According to DFT (r2SCAN), TiHf2NbO8 in Cm, no. 8 (uniaxial strain ε = +1.2% along [001]) has a longest Nb–neighbour distance in the first coordination sphere of 2.068 angstrom and an average transverse strain of -0.413 %.